Q: What does r2SCAN with HSE06 band edges give for substitutional cobalt on the magnesium site (Co_Mg) in WMg3N4 in Pmn21 (Wyckoff site 4b, x = 0.25, y = 0.33, z = 0.5, growth conditions minimizing the defect formation energy)?
A: The defect formation energy E^f for a mid-gap Fermi level is 1.68 eV.

Task: estimate the r2SCAN with HSE06 band edges result for substitutional boron on the silicon site (B_Si) in tetragonal SiS2 (at the chemical potential limit most favorable to the defect) (remark: further charges may be stable).
Answer: defect formation energy E^f for a mid-gap Fermi level 0.52 eV

Q: What does r2SCAN with HSE06 band edges give for interstitial hydrogen (H_i) in Al3ScN4 in Cm (at the chemical potential limit most favorable to the defect)?
A: The defect formation energy E^f for a mid-gap Fermi level is 1.44 eV.

Q: What does r2SCAN with HSE06 band edges give for substitutional carbon on the nitrogen site (C_N) in orthorhombic CaSiN2 (Wyckoff position 8c at (0.15, 0.72, 0.04), growth conditions giving the defect its lowest formation energy)?
A: The defect formation energy E^f for a mid-gap Fermi level is 1.35 eV.